DFT results

compound  space group  functional  result
Cd<sub>5</sub>Ag  P4/mmm, tetragonal  MACE-MPA-0 (machine-learned potential)  volume of the unit cell (6 atoms) 128.5 Å³
CuAs<sub>2</sub>O<sub>4</sub>  P4<sub>2</sub>/mbc, tetragonal  HSEsol  volume of the conventional unit cell 407.7 Å³; number of atoms in the cell 28; volume per atom 14.56 Å³